LiAg2Ge (space group Fm-3m)
functional: MACE-MPA-0 (machine-learned potential)
conventional cell volume (16 atoms): 264.2 Å³

CdMg3S3Te (space group P3m1)
functional: PET-OMAD-S (machine-learned potential)
unit cell volume (8 atoms): 203.8 Å³

Hf2GeSi2 (space group P4/mbm)
functional: PBEsol
unit-cell volume (Z = 2): 168.9 Å³

AgAlO2 (space group I-42d)
functional: r2SCAN
unit-cell volume (16 atoms): 202.4 Å³
volume per atom: 12.65 Å³

Pr3Ga3Ge2O10S3 (space group P-62c)
functional: BLYP
unit cell volume: 701.8 Å³
number of formula units Z: 2

GaAlO3 (space group Pnma)
functional: PBEsol
cell volume V: 177.2 Å³
number of formula units Z: 4

Cs2AgYCl6 (space group Fm-3m)
functional: PBEsol
unit cell volume: 1181 Å³
number of formula units Z: 4
volume per atom: 29.51 Å³

Mo3Te3Se (space group R-3)
functional: r²SCAN+rVV10
unit cell volume (hexagonal axes): 1042 Å³
number of atoms in the cell: 42